Bi2HfO4Se in Pc / r²SCAN+rVV10 / unit-cell volume: 278.1 Å³ / number of atoms in the cell: 16